Compound	Symmetry	Theory	Result
SmRuGe	#129	r²SCAN	ħω_p 3.17 eV; square root of the mean-square Fermi velocity 3.37 ×10⁵ m/s; ρ_0 × λ 16.9 ×10⁻¹⁶ Ω m²; ħω_p,min 3.16 eV; Drude plasma energy (maximum over directions) 3.20 eV; product of resistivity and electron mean free path along the most favourable axis 16.6 ×10⁻¹⁶ Ω m²
Sr3CaRh	#12	r²SCAN	ħω_p 2.41 eV; square root of the mean-square Fermi velocity 3.93 ×10⁵ m/s; ρ_0 × λ 34.7 ×10⁻¹⁶ Ω m²; ħω_p,min 2.32 eV; Drude plasma energy (maximum over directions) 2.55 eV; product of resistivity and electron mean free path along the most favourable axis 30.8 ×10⁻¹⁶ Ω m²
ScRhPtSn	F-43m	r²SCAN	ħω_p 5.31 eV; square root of the mean-square Fermi velocity 5.77 ×10⁵ m/s; ρ_0 × λ 10.4 ×10⁻¹⁶ Ω m²
TiTa3Nb	#12	r²SCAN	ħω_p 4.93 eV; square root of the mean-square Fermi velocity 3.52 ×10⁵ m/s; ρ_0 × λ 7.89 ×10⁻¹⁶ Ω m²; ħω_p,min 4.77 eV; Drude plasma energy (maximum over directions) 5.13 eV; product of resistivity and electron mean free path along the most favourable axis 7.45 ×10⁻¹⁶ Ω m²
Ba2LaIn3	#65	r²SCAN	ħω_p 2.18 eV; square root of the mean-square Fermi velocity 3.76 ×10⁵ m/s; ρ_0 × λ 43.5 ×10⁻¹⁶ Ω m²; ħω_p,min 1.63 eV; Drude plasma energy (maximum over directions) 2.66 eV; product of resistivity and electron mean free path along the most favourable axis 29.6 ×10⁻¹⁶ Ω m²
BaEuGa4O8	Imm2	r²SCAN	ħω_p 1.13 eV; square root of the mean-square Fermi velocity 1.47 ×10⁵ m/s; ρ_0 × λ 170 ×10⁻¹⁶ Ω m²; ħω_p,min 1.06 eV; Drude plasma energy (maximum over directions) 1.17 eV; product of resistivity and electron mean free path along the most favourable axis 164 ×10⁻¹⁶ Ω m²
LaNiSn2	#63	r²SCAN	ħω_p 3.95 eV; square root of the mean-square Fermi velocity 5.47 ×10⁵ m/s; ρ_0 × λ 18.5 ×10⁻¹⁶ Ω m²; ħω_p,min 3.36 eV; Drude plasma energy (maximum over directions) 4.25 eV; product of resistivity and electron mean free path along the most favourable axis 16.2 ×10⁻¹⁶ Ω m²
AgInSn	#8	r²SCAN	ħω_p 5.42 eV; square root of the mean-square Fermi velocity 9.72 ×10⁵ m/s; ρ_0 × λ 17.3 ×10⁻¹⁶ Ω m²; ħω_p,min 4.17 eV; Drude plasma energy (maximum over directions) 5.96 eV; product of resistivity and electron mean free path along the most favourable axis 14.3 ×10⁻¹⁶ Ω m²
LaYBi2	R-3m	r²SCAN+rVV10	ħω_p 1.58 eV; square root of the mean-square Fermi velocity 5.50 ×10⁵ m/s; ρ_0 × λ 111 ×10⁻¹⁶ Ω m²; ħω_p,min 1.56 eV; Drude plasma energy (maximum over directions) 1.59 eV; product of resistivity and electron mean free path along the most favourable axis 111 ×10⁻¹⁶ Ω m²
YCu2Ge	#63	r²SCAN	ħω_p 4.17 eV; square root of the mean-square Fermi velocity 4.97 ×10⁵ m/s; ρ_0 × λ 15.5 ×10⁻¹⁶ Ω m²; ħω_p,min 3.34 eV; Drude plasma energy (maximum over directions) 4.99 eV; product of resistivity and electron mean free path along the most favourable axis 11.5 ×10⁻¹⁶ Ω m²
CaRuPtGe2	#119	r²SCAN	ħω_p 4.12 eV; square root of the mean-square Fermi velocity 6.46 ×10⁵ m/s; ρ_0 × λ 18.9 ×10⁻¹⁶ Ω m²; ħω_p,min 3.76 eV; Drude plasma energy (maximum over directions) 4.76 eV; product of resistivity and electron mean free path along the most favourable axis 15.1 ×10⁻¹⁶ Ω m²
MgSi2	R-3m	r²SCAN	ħω_p 4.77 eV; square root of the mean-square Fermi velocity 8.27 ×10⁵ m/s; ρ_0 × λ 18.7 ×10⁻¹⁶ Ω m²; ħω_p,min 3.95 eV; Drude plasma energy (maximum over directions) 6.07 eV; product of resistivity and electron mean free path along the most favourable axis 12.6 ×10⁻¹⁶ Ω m²